Computed values

formula & symmetry & theory & result \\
\hline
Ca2ZrTeO6 & R3 & DFT-r2SCAN & volume of the conventional unit cell (hexagonal axes, 30 atoms) 411.6 Å³; volume per atom 13.72 Å³ \\
bismuth chloride & P$\bar{1}$ & HSE06+D3 & cell volume V 224.8 Å³; number of atoms in the cell 8; volume per atom 28.10 Å³ \\
PbCsBr$_2$Cl & P4/mmm & r2SCAN+D3(BJ) & unit cell volume (5 atoms) 197.3 Å³ \\
Ca4Mg2CoRh3 & C2 & DFT-PBEsol & cell volume (Z = 2) 415.0 Å³ \\
Fe$_2$MnGeH & P4/mmm & DFT-r2SCAN & unit cell volume (Z = 1) 51.95 Å³ \\
NaErS2 & R-3m & DFT-r2SCAN & unit cell volume (hexagonal axes, 12 atoms) 264.2 Å³ \\
Ti3Cu2 & I4/mmm & DFT-r2SCAN & unit-cell volume (Z = 2) 147.3 Å³ \\
ordered Zr$_{0.5}$Ti$_{0.5}$O$_2$ & I$\bar{4}$m2 & r2SCAN+D3(BJ) & volume of the conventional unit cell 153.3 Å³; number of atoms in the cell 12 \\